TbScGe [I4/mmm]; r2SCAN meta-GGA; highest mode slope: 3.0 cm-1/GPa; highest mode Gruneisen parameter: 0.89; least Gruneisen parameter of modes from 50 cm-1: 0.89; bulk modulus: 76 GPa
Sc2ZrNi3 [Cmmm]; r2SCAN meta-GGA; bulk modulus: 121 GPa
Zr2MoAu [Fm-3m], (001) plane strained biaxially by +3%, remaining dimensions unchanged; r2SCAN meta-GGA; lowest optical phonon at the zone centre (negative if imaginary): 105.7 cm⁻¹
Co3Ag4Cu5 [P3m1]; HSE12s; density of states within about 0.4 eV of the Fermi level: 0.251 states/eV per atom; spin polarisation near the Fermi level: -8.89 %; largest spin moment on one atom: 2.515 μB